Simulation summary

r2SCAN+rVV10 predicts that orthorhombic ZnSb(010) grown on tetragonal CuGaSe₂(101) has a work per unit area to separate the interface into two free surfaces of 0.533 J/m², a minimum distance across the interface d_min of 2.40 Å and an interfacial dipole shift of -0.574 eV. r2SCAN+rVV10 gives tetragonal YSi₂(001) grown on orthorhombic AlInN₂(100) [wurtzite (11-20)] (remark: this method failed a lab check: work of separation) a work per unit area to separate the interface into two free surfaces of 2.49 J/m².